First-principles data

Task: estimate the GGA-PBEsol result for CaCoSn intermetallic [No. 129].
Answer: wavenumber of the lowest-lying optical phonon at the Brillouin zone centre (negative if imaginary) 70.77 cm-1

Task: estimate the r2SCAN+U result for FeMoO4F [P4/nmm].
Answer: average Bader charge of Fe 2.09 e, average Bader charge of Mo 2.83 e, average Bader charge of O -1.04 e and average Bader charge of F -0.77 e